Computed values

With r2SCAN+rVV10, we obtain for Sr2AgSi in R3m a main component V_zz of the EFG tensor at Ag of 20.3 ×10²¹ V/m², a η of the EFG at Ag of 0.00, a main component V_zz of the EFG tensor at Si of 0.22 ×10²¹ V/m² and a η of the EFG at Si of 0.00. Calculations on K4CuAgSb2 in No. 12 with r2SCAN+rVV10 yield a main component V_zz of the EFG tensor at K of -0.98 ×10²¹ V/m², a η of the EFG at K of 0.50, an absolute value of eQV_zz/h at the potassium nucleus of 1.43 MHz, a maximum potassium nuclear quadrupole resonance (NQR) frequency of 0.743 MHz, a main component V_zz of the EFG tensor at Cu of -7.72 ×10²¹ V/m² and a η of the EFG at Cu of 0.03. With r²SCAN, we obtain for Ag6AuSb in No. 123 a main component V_zz of the EFG tensor at Sb of -5.80 ×10²¹ V/m², a η of the EFG at Sb of 0.00, an absolute value of eQV_zz/h at the antimony nucleus of 76.1 MHz and a maximum antimony nuclear quadrupole resonance (NQR) frequency of 22.8 MHz. With r²SCAN, we obtain for NiIr3 in Imm2 a main component V_zz of the EFG tensor at Ni of -1.47 ×10²¹ V/m², an absolute value of eQV_zz/h at the nickel nucleus of 5.75 MHz and a maximum nickel nuclear quadrupole resonance (NQR) frequency of 2.88 MHz. With r2SCAN+rVV10, we obtain for RbScSe2 in No. 194 a main component V_zz of the EFG tensor at Rb of -7.73 ×10²¹ V/m², a η of the EFG at Rb of 0.00, an absolute value of eQV_zz/h at the rubidium nucleus of 24.9 MHz, a maximum rubidium nuclear quadrupole resonance (NQR) frequency of 12.5 MHz, a main component V_zz of the EFG tensor at Sc of 0.28 ×10²¹ V/m² and a η of the EFG at Sc of 0.00. Calculations on K3UGe2O8 in P-3m1 with r2SCAN+U yield a main component V_zz of the EFG tensor at Ge of -13.3 ×10²¹ V/m², a η of the EFG at Ge of 0.00, an absolute value of eQV_zz/h at the germanium nucleus of 63.2 MHz and a maximum germanium nuclear quadrupole resonance (NQR) frequency of 10.5 MHz. Calculations on AcIBr2 in No. 63 with r2SCAN+rVV10 yield a main component V_zz of the EFG tensor at Br of -9.15 ×10²¹ V/m², a η of the EFG at Br of 0.39, an absolute value of eQV_zz/h at the bromine nucleus of 68.3 MHz and a maximum bromine nuclear quadrupole resonance (NQR) frequency of 35.0 MHz. With r²SCAN, we obtain for BaCaLa2Ir in No. 123 a main component V_zz of the EFG tensor at Ba of 1.82 ×10²¹ V/m², a η of the EFG at Ba of 0.00, an absolute value of eQV_zz/h at the barium nucleus of 10.4 MHz, a maximum barium nuclear quadrupole resonance (NQR) frequency of 5.20 MHz, a main component V_zz of the EFG tensor at Ca of -6.65 ×10²¹ V/m² and a η of the EFG at Ca of 0.00. With r²SCAN, we obtain for KCu4As2 in No. 166 a main component V_zz of the EFG tensor at K of -1.67 ×10²¹ V/m², a η of the EFG at K of 0.00, an absolute value of eQV_zz/h at the potassium nucleus of 2.44 MHz, a maximum potassium nuclear quadrupole resonance (NQR) frequency of 1.22 MHz, a main component V_zz of the EFG tensor at As of -5.28 ×10²¹ V/m² and a η of the EFG at As of 0.00. Calculations on La2Rh4CuGa3 in P-4m2 with r²SCAN yield a main component V_zz of the EFG tensor at La of -0.50 ×10²¹ V/m², a η of the EFG at La of 0.05, an absolute value of eQV_zz/h at the lanthanum nucleus of 2.48 MHz, a maximum lanthanum nuclear quadrupole resonance (NQR) frequency of 0.531 MHz, a main component V_zz of the EFG tensor at Cu of -1.15 ×10²¹ V/m² and a η of the EFG at Cu of 0.00. With r²SCAN, we obtain for ScPd9Al2 in No. 123 a main component V_zz of the EFG tensor at Sc of 0.10 ×10²¹ V/m², a η of the EFG at Sc of 0.00, an absolute value of eQV_zz/h at the scandium nucleus of 0.511 MHz, a maximum scandium nuclear quadrupole resonance (NQR) frequency of 0.110 MHz, a main component V_zz of the EFG tensor at Al of -0.10 ×10²¹ V/m² and a η of the EFG at Al of 0.00. With r²SCAN, we obtain for Sr3Sn2Si2 in No. 71 a main component V_zz of the EFG tensor at Sn of -18.2 ×10²¹ V/m², a η of the EFG at Sn of 0.36, a main component V_zz of the EFG tensor at Si of -3.46 ×10²¹ V/m² and a η of the EFG at Si of 0.35.